First-principles data

Task: estimate the PBEsol, Reuss's bound at 300 K result for inverse perovskite PbBa3O.
Answer: Reuss bulk modulus at 300 K by PBEsol 37 GPa

Task: estimate the PBEsol, Reuss's bound at 300 K result for TaNiB2 [Pnma].
Answer: Reuss bulk modulus at 300 K by PBEsol 292.3 GPa